First-principles data

## tetragonal SnHfO₄ [No. 119]
DFT-PBEsol results
lowest zone-centre optic mode frequency (negative when imaginary): 125.6 cm-1
direction-averaged lattice contribution to the thermal conductivity at room temperature: 18.53 W/m-K
κ_ph(300 K) perpendicular to the c axis: 22.57 W/m-K
direction-averaged lattice contribution to the thermal conductivity at room temperature with every element isotopically pure: 18.75 W/m-K

## orthorhombic SbAlNP [No. 17]
PET-OMAD-S (machine-learned potential) results
lowest zone-centre optic mode frequency (negative when imaginary): -157.1 cm-1

## SrInFeF6 [P3m1], on the lattice of BaInFeF6
hybrid DFT (HSE06) results
lowest zone-centre optic mode frequency (negative when imaginary): -102.3 cm-1

## CsRb3TeHI [Imm2], +1.5% shear strain between [100] and [010]
DFT (r2SCAN) results
lowest zone-centre optic mode frequency (negative when imaginary): 30.92 cm-1
mean electronic dielectric constant ε_∞: 3.188
static refractive index n(0) averaged over directions: 1.786

## BaCaPt2N2 [P-4m2]
PET-MAD-S 1.6 (machine-learned potential) results
lowest zone-centre optic mode frequency (negative when imaginary): 58.53 cm-1

## Hg4ZnSe2Te3 [R3m], -3% biaxial strain in the (11-20) plane
DFT (r2SCAN) results
lowest zone-centre optic mode frequency (negative when imaginary): 13.05 cm-1

## tetragonal CdPt₆Sc [No. 123]
HSEsol results
lowest zone-centre optic mode frequency (negative when imaginary): 84.52 cm-1

## rhombohedral AgBa₂Si [No. 160]
PET-OMAD-S (machine-learned potential) results
lowest zone-centre optic mode frequency (negative when imaginary): 55.09 cm-1

## hexagonal In₃Cu₂Y₃ [No. 189]
hybrid DFT (HSE06) results
lowest zone-centre optic mode frequency (negative when imaginary): 82.53 cm-1

## orthorhombic Al₃InPAs₃ [No. 25]
r²SCAN+D3(BJ)-ATM results
lowest zone-centre optic mode frequency (negative when imaginary): 61.58 cm-1
mean electronic dielectric constant ε_∞: 8.650
static refractive index n(0) averaged over directions: 2.941

## trigonal Zn₂Au₂YMg [No. 164]
PET-OMAD-S (machine-learned potential) results
lowest zone-centre optic mode frequency (negative when imaginary): 65.35 cm-1

## Fe2Co4CGe2 [I4/mmm]
PET-OMat-S (machine-learned potential) results
lowest zone-centre optic mode frequency (negative when imaginary): 71.01 cm-1

## chalcopyrite GaCuSe₂, uniaxial strain ∥ [100]: +1.6%, transverse dimensions constant
DFT-PBEsol results
lowest zone-centre optic mode frequency (negative when imaginary): 64.37 cm-1

## cubic Be₄Se₃O [No. 215], at the lattice parameters of Be₄S₃O
DFT-PBEsol results
lowest zone-centre optic mode frequency (negative when imaginary): 137.7 cm-1
mean electronic dielectric constant ε_∞: 6.565
static refractive index n(0) averaged over directions: 2.562
double refraction (n_e − n_o): 0.000

## Co2NiAl [P4/mmm], at 6 GPa
DFT (r2SCAN) results
lowest zone-centre optic mode frequency (negative when imaginary): 193.0 cm-1

## orthorhombic Cd₂MgS₂Se [No. 44], at p = 3 GPa
DFT-PBEsol results
lowest zone-centre optic mode frequency (negative when imaginary): 42.90 cm-1

## monoclinic Al₂Mg₂CaN₄ [No. 8]
PET-MAD-S 1.6 (machine-learned potential) results
lowest zone-centre optic mode frequency (negative when imaginary): 121.1 cm-1

## CaF2-type NiSi₂, [110], [001] shear strain component = +6.75%
MACE-MPA-0 (machine-learned potential) results
lowest zone-centre optic mode frequency (negative when imaginary): 246.7 cm-1

## cubic HgLi₂Se [No. 225]
DFT-PBEsol results
lowest zone-centre optic mode frequency (negative when imaginary): 52.29 cm-1

## PbCaS2 [R-3m]
PET-OMat-S (machine-learned potential) results
lowest zone-centre optic mode frequency (negative when imaginary): 67.79 cm-1

## beta-AgMgSb, ε_biax = +2.25% in the (100) plane
DFT (r2SCAN) results
lowest zone-centre optic mode frequency (negative when imaginary): 30.00 cm-1

## tetragonal CdAs₂ [No. 98], +0.8% strain applied along the [001] axis
DFT (LDA) results
lowest zone-centre optic mode frequency (negative when imaginary): 49.08 cm-1

## rhombohedral KB₂NbO₆ [No. 148]
N12 results
lowest zone-centre optic mode frequency (negative when imaginary): 102.0 cm-1
mean electronic dielectric constant ε_∞: 3.497
static refractive index n(0) averaged over directions: 1.870
double refraction (n_e − n_o): -0.369

## tetragonal Mg₄RbP₂As [No. 123], +3.6% strain applied along the [100] axis
DFT (r2SCAN) results
lowest zone-centre optic mode frequency (negative when imaginary): 23.77 cm-1

## rhombohedral Cd₃MgSSe₃ [No. 160], ε_biax = +1% in the (0001) plane
PET-OMat-S (machine-learned potential) results
lowest zone-centre optic mode frequency (negative when imaginary): 30.32 cm-1

## tetragonal Al₂PtNi [No. 123]
PET-OMat-S (machine-learned potential) results
lowest zone-centre optic mode frequency (negative when imaginary): 82.52 cm-1

## HfFe5 [F-43m], at 2.5 GPa
DFT-PBEsol results
lowest zone-centre optic mode frequency (negative when imaginary): 171.3 cm-1

## monoclinic MoP₂ [No. 12]
DFT-PBEsol results
lowest zone-centre optic mode frequency (negative when imaginary): 186.0 cm-1

## cubic PdAuCa₂ [No. 225]
PET-OMat-S (machine-learned potential) results
lowest zone-centre optic mode frequency (negative when imaginary): 48.44 cm-1

## monoclinic C₆H₈N₂ [No. 14], at p = 3 GPa
r²SCAN+D3(BJ) results
lowest zone-centre optic mode frequency (negative when imaginary): 89.04 cm-1

## ScGa4AlP6 [P3m1]
DFT (r2SCAN) results
lowest zone-centre optic mode frequency (negative when imaginary): 29.12 cm-1
mean electronic dielectric constant ε_∞: 9.028
static refractive index n(0) averaged over directions: 3.005
double refraction (n_e − n_o): 0.007

## Sr2CdTeO6 [Fm-3m]
MACE-MPA-0 (machine-learned potential) results
lowest zone-centre optic mode frequency (negative when imaginary): -176.7 cm-1